{"compound": "BaIr12B6", "space_group": "R-3m", "method": "r2SCAN", "absorption of a small sphere in water (400 to 700 nm) [μm²/μm³]": 12, "absorption of a small sphere in water (700 to 1350 nm) [μm²/μm³]": 4.2}
{"compound": "VAl28", "space_group": "I-43m", "method": "r2SCAN", "bulk modulus [GPa]": 86}